Calculations on NiNb2O6 [Pbcn] with r²SCAN+U yield a bulk over shear modulus of 2.18, a longitudinal sound speed of 6.91 km/s, a transverse sound speed of 3.69 km/s, a mean sound speed of 4.12 km/s, a Debye temperature of 548 K and a minimum lattice thermal conductivity of 1.6 W/(m K).